DFT results

formula, symmetry, method, remark, magnetic moment per formula unit [μB]
BiCuO2, P21/m, vdW-DF3-opt2, -, 0.00
rhombohedral CrMoO3, No. 148, HSE06 hybrid DFT, -, 0.00
monoclinic SrCaMnTiO6, No. 4, r2SCAN+U, -, 0.00
hexagonal Ti3Co2Al3, No. 189, r2SCAN meta-GGA, -, 0.00
cubic Ba2LaRuO6, No. 225, DFT (PBEsol), not the ground state, 2.97
Ti4Fe2As3, Amm2, DFT-LDA, other calculations of this phase find no net moment, 3.15
CoMn2F6, P2/m, r2SCAN+U, -, 7.00
rhombohedral LiLaTi2O6, No. 146, r2SCAN meta-GGA, -, 0.00
Sr3Cr2O8, R-3m, DFT (PBE), -, 2.00
rhombohedral PdNiF6, No. 148, BEEF-vdW, -, 2.0
tetragonal NbFeZn2, No. 123, DFT (PBEsol), another spin order may be lower, 2.50
trigonal hafnium diselenide, No. 164, HSE06+D3, -, 0.00
orthorhombic Cu4BeP2, No. 72, r2SCAN meta-GGA, -, 0.00
cubic NbNiSn, No. 216, r2SCAN meta-GGA, -, 0.00
triclinic Fe3VO6, No. 1, r2SCAN+U, -, 0.00
Bi2WO6, Pca21, HSE06+D3, -, 0.00
TiPtTe4, P2/m, vdW-DF2, -, 0.23
hexagonal YHf2B6, No. 191, r2SCAN meta-GGA, -, 0.00
monoclinic SrLaBr5, No. 11, r2SCAN+rVV10, -, 0.00
CoIr3Ni2Si3, P3m1, r2SCAN meta-GGA, another spin order may be lower, 3.49
triclinic Hg7O6Cl2, No. 2, r2SCAN meta-GGA, -, 0.00
Rb2LiDyBr6, Fm-3m, r2SCAN+rVV10, 4f moments left out, 0.00
monoclinic Ag5Cr2Cl12, No. 12, r2SCAN+U, -, 6.00
orthorhombic TiGa4, No. 63, r2SCAN meta-GGA, -, 0.00
monoclinic Sr2LaBiO6, No. 14, r2SCAN meta-GGA, -, 0.00
monoclinic Y4Co3Ni, No. 9, r2SCAN meta-GGA, the magnetic order is undecided, 0.89
tetragonal Fe2Pt5Zn, No. 139, r2SCAN meta-GGA, another spin order may be lower, 7.52
CoSi4, P-3m1, r2SCAN meta-GGA, -, 0.00
tetragonal Tl2Cu3FeSe4, No. 132, r2SCAN+rVV10, -, 0.00
LaAgZn6Al4Ta4O24, P23, r2SCAN meta-GGA, -, 0.00
triclinic Al23VTe14S22, No. 1, r2SCAN+rVV10, the magnetic order is undecided, 2.00
tetragonal BaCu2O, No. 129, r2SCAN meta-GGA, -, 0.00